First-principles data

We ran DFT-r2SCAN on cubic CrPSe in P2_13 and found that its hull distance is 73 meV/atom, its crystal binding energy relative to isolated atoms is 3.68 eV per atom and its D_calc is 5.01 g/cm3.
When orthorhombic Sr3Au4Ga4 in Immm is calculated with DFT-r2SCAN, the real part of the relative permittivity at 633 nm is -13 and the Im(ε) at 633 nm is 14.
We ran r²SCAN+rVV10 on monoclinic Y2OI3 in C2/m and found that its hull distance is 42 meV/atom, its crystal binding energy relative to isolated atoms is 4.88 eV per atom, its D_calc is 4.90 g/cm3 and its formation energy E_f calculated with spin–orbit coupling (SOC) is -2.215 eV per atom.
When triclinic TlCu2SnF8 in P-1 is calculated with r²SCAN+U, the saturation magnetization is 0.061 T and the spin polarisation at the Fermi level is -100 %.
When tetragonal FeNb2O6 in P4_2/mnm is calculated with r²SCAN+U, the largest sphere-integrated spin magnetic moment is 3.49 μB and the min E(other magnetic orders) − min E(altermagnetic orders) is -5.2 meV per magnetic atom. In the lab, FeNb2O6 (Pbcn) shows an ordered moment of 3.87 μB (for Fe, 4.2 K).
When trigonal BaCa2Br6 in P-31m (+2.4% axial strain along [0001] at fixed cross-section) is calculated with DFT-r2SCAN, the ΔE vs. the undeformed cell is 1.544 meV/atom and the σ (uniaxial, tension positive) is 0.549 GPa.
We ran r²SCAN+rVV10 on tetragonal Tl2BaSnTe4 in I-42m and found that its me* (DOS) is 1.9 m₀, its effective density of states for electrons at room temperature is 6.8e+19 cm^-3, its gap to the next-higher conduction band is 0.75 eV, its mh is 0.43 m₀, its effective hole mass for density of states calculations is 0.53 m₀ and its valence-band effective DOS at room temperature is 9.8e+18 cm^-3.
We ran DFT-r2SCAN on rhombohedral Ca3Pt7Al2 in R-3m and found that its average interband dielectric loss factor ε″ over the 800–2500 nm band is 51.
When tetragonal Ta2PdRh3Al2 in I4mm is calculated with PET-OMAD-S (machine-learned potential), the E_form is -0.76 eV per atom.
We ran DFT-r2SCAN on tetragonal VCo2Pt in P4/mmm (remark: metallic, and in good metals electrons carry most of the heat) and found that its bulk-to-shear modulus ratio is 1.47, its speed of longitudinal sound waves is 5.53 km s⁻¹, its transverse sound velocity is 3.30 km s⁻¹, its Debye-averaged speed of sound is 3.66 km s⁻¹, its θD is 470 K and its minimum lattice thermal conductivity is 1.3 W/mK.
We ran HISS on orthorhombic CdSnPAs in I2_12_12_1 and found that its calculated smallest valence-to-conduction band gap at the same k-point is 1.157 eV and its mh* (harmonic average over directions) is 0.169 m₀.
When rhombohedral Sc2Pd3Au3 in R32 is calculated with DFT-r2SCAN, the reflectivity at 450 nm is 47 %, the reflectivity at 550 nm is 52 %, the reflectivity at 633 nm is 52 % and the reflectivity at 650 nm is 52 %.
We ran r²SCAN with HSE06 band edges on Ni substituting for Sc in rhombohedral ScInS2 in R-3m (remark: further charges may be stable) and found that its no. of unpaired e⁻ (charge -1) is 2 and its no. of unpaired e⁻ (charge -3) is 0.00.
We ran DFT-r2SCAN on orthorhombic Sc3CSb in Cmcm and found that its electron population outside the atomic regions per formula unit is 0.14.
We ran r²SCAN+rVV10 on monoclinic Rb2PuTe3 in C2/m and found that its V/N is 40.3 Å³/atom.
We ran DFT-r2SCAN on rhombohedral Ba6Pt2S in R-3 and found that its lightness (L*) is 58, its a* (CIELAB colour) is 10, its CIELAB b* (+ yellow, − blue) is 23 and its CIELAB chroma C* is 25.